GaRh2Sc3 (P4/mmm)
functional: r²SCAN
formation energy relative to the convex hull: 15 meV atom⁻¹
cohesive energy: 5.23 eV/atom
DOS(EF): 0.40 per eV per atom
bare electronic specific heat coefficient γ: 5.64 mJ/(mol K²)
density ρ: 6.58 g/cm3

ZnCu2GeTe2S2 (Fmm2)
functional: r²SCAN
formation energy relative to the convex hull: 87 meV atom⁻¹
cohesive energy: 3.28 eV/atom
DOS(EF): 0.03 per eV per atom
bare electronic specific heat coefficient γ: 0.56 mJ/(mol K²)
density ρ: 5.36 g/cm3
formation energy with SOC: -0.328 eV/atom

Zn9Y2Ca (R-3m)
functional: r²SCAN
formation energy relative to the convex hull: 38 meV atom⁻¹
cohesive energy: 2.30 eV/atom
DOS(EF): 0.50 per eV per atom
bare electronic specific heat coefficient γ: 14.2 mJ/(mol K²)
density ρ: 6.20 g/cm3

SnTe2 (I4/mmm)
functional: r2SCAN+rVV10
formation energy relative to the convex hull: 79 meV atom⁻¹
cohesive energy: 2.94 eV/atom
DOS(EF): 0.63 per eV per atom
bare electronic specific heat coefficient γ: 4.44 mJ/(mol K²)
density ρ: 6.59 g/cm3
formation energy with SOC: -0.114 eV/atom

Yb2CdO6S (P-1)
functional: r²SCAN
formation energy relative to the convex hull: 215 meV atom⁻¹
cohesive energy: 4.76 eV/atom
DOS(EF): 0.88 per eV per atom
bare electronic specific heat coefficient γ: 20.7 mJ/(mol K²)
density ρ: 6.66 g/cm3
formation energy with SOC: -2.257 eV/atom

Nb12Ge3As (Pmmm)
functional: r²SCAN
formation energy relative to the convex hull: 56 meV atom⁻¹
cohesive energy: 6.09 eV/atom
DOS(EF): 1.34 per eV per atom
bare electronic specific heat coefficient γ: 50.7 mJ/(mol K²)
density ρ: 8.60 g/cm3

ScGeTe3 (P21/m)
functional: r2SCAN+rVV10
formation energy relative to the convex hull: 72 meV atom⁻¹
cohesive energy: 3.83 eV/atom
DOS(EF): 0.37 per eV per atom
bare electronic specific heat coefficient γ: 4.35 mJ/(mol K²)
density ρ: 5.60 g/cm3
formation energy with SOC: -0.677 eV/atom

Mn2CoPd9 (P4/mmm)
functional: r²SCAN
formation energy relative to the convex hull: 18 meV atom⁻¹
cohesive energy: 4.25 eV/atom
DOS(EF): 0.79 per eV per atom
bare electronic specific heat coefficient γ: 22.4 mJ/(mol K²)
density ρ: 10.65 g/cm3

SnZn3Au4La2 (P-4m2)
functional: r²SCAN
formation energy relative to the convex hull: 40 meV atom⁻¹
cohesive energy: 3.56 eV/atom
DOS(EF): 0.52 per eV per atom
bare electronic specific heat coefficient γ: 12.3 mJ/(mol K²)
density ρ: 10.66 g/cm3
formation energy with SOC: -0.656 eV/atom

Al4NiSrSi2 (P4/mmm)
functional: r²SCAN
formation energy relative to the convex hull: 6 meV atom⁻¹
cohesive energy: 4.19 eV/atom
DOS(EF): 0.21 per eV per atom
bare electronic specific heat coefficient γ: 4.00 mJ/(mol K²)
density ρ: 3.65 g/cm3

Zn7Ag5Ca (Imm2)
functional: r²SCAN
formation energy relative to the convex hull: 87 meV atom⁻¹
cohesive energy: 2.13 eV/atom
DOS(EF): 0.33 per eV per atom
bare electronic specific heat coefficient γ: 10.3 mJ/(mol K²)
density ρ: 7.68 g/cm3

YSc2Ru3 (P4/mmm)
functional: r²SCAN
formation energy relative to the convex hull: 34 meV atom⁻¹
cohesive energy: 5.62 eV/atom
DOS(EF): 0.77 per eV per atom
bare electronic specific heat coefficient γ: 10.86 mJ/(mol K²)
density ρ: 7.71 g/cm3

V12O29 (C2/m)
functional: r²SCAN
formation energy relative to the convex hull: 28 meV atom⁻¹
cohesive energy: 5.85 eV/atom
DOS(EF): 0.12 per eV per atom
bare electronic specific heat coefficient γ: 11.9 mJ/(mol K²)
density ρ: 3.59 g/cm3

Nb2PdS6 (C2/m)
functional: r2SCAN+rVV10
formation energy relative to the convex hull: 0.0 meV atom⁻¹
cohesive energy: 5.02 eV/atom
DOS(EF): 0.14 per eV per atom
bare electronic specific heat coefficient γ: 3.06 mJ/(mol K²)
density ρ: 4.60 g/cm3

Sn2Pd4Sr (P42/mnm)
functional: r²SCAN
formation energy relative to the convex hull: 73 meV atom⁻¹
cohesive energy: 4.14 eV/atom
DOS(EF): 0.56 per eV per atom
bare electronic specific heat coefficient γ: 9.31 mJ/(mol K²)
density ρ: 8.85 g/cm3
formation energy with SOC: -0.602 eV/atom

ordered RuBr0.5Cl2.5 (Pmmn)
functional: r2SCAN+rVV10
formation energy relative to the convex hull: 9 meV atom⁻¹
cohesive energy: 3.42 eV/atom
DOS(EF): 0.58 per eV per atom
bare electronic specific heat coefficient γ: 5.44 mJ/(mol K²)
density ρ: 4.15 g/cm3